DFT results

Ac2AlVO6 (C2/m) was studied in DFT-HSE06, where its computed smallest valence-to-conduction band separation at the same k-point equals 2.69 eV and its computed energy gap including spin-orbit interaction equals 2.69 eV.

ZrBr2Cl2 (P2/c) was studied in DFT-HSE06, where its computed smallest valence-to-conduction band separation at the same k-point equals 4.04 eV and its computed energy gap including spin-orbit interaction equals 4.00 eV.

Within DFT-r2SCAN, SrBeTh2N4 (Cmcm) is found to have a computed smallest valence-to-conduction band separation at the same k-point of 1.83 eV and a computed energy gap including spin-orbit interaction of 1.04 eV.

Within DFT-HSE06, KTl2InCl6 (R-3) is found to have a computed smallest valence-to-conduction band separation at the same k-point of 5.02 eV, a computed energy gap including spin-orbit interaction of 4.75 eV and a computed min. direct gap (incl. SOC) of 4.81 eV.

Within DFT-HSE06, K3SeBrF6 (P4/mbm) is found to have a computed smallest valence-to-conduction band separation at the same k-point of 5.51 eV and a computed energy gap including spin-orbit interaction of 5.41 eV.

Cs2Ag2TiS4 (P4_2/mcm) was studied in revPBE, where its computed smallest valence-to-conduction band separation at the same k-point equals 1.91 eV.

Within r2SCAN+rVV10, K3Ac2NpSe6 (C2/m) is found to have a computed smallest valence-to-conduction band separation at the same k-point of 1.48 eV.

LaCoN3 (P-1) was studied in DFT-HSE06, where its computed smallest valence-to-conduction band separation at the same k-point equals 1.19 eV, its computed energy gap including spin-orbit interaction equals 0.93 eV and its computed min. direct gap (incl. SOC) equals 1.18 eV.